Ga₂NiCo(210) surface (space group Fm3̄m, cubic); learned potential, on a structure that it relaxed and DFT didn't; hydrogen adatom adsorption energy E_ad predicted by an ML potential on its own relaxed structure -0.44 eV; CH₃ adsorption energy from relaxation with a machine-learned potential 0.40 eV; difference in adsorption energies (H minus CH₃) from geometry optimisation with a machine-learned force field -0.83 eV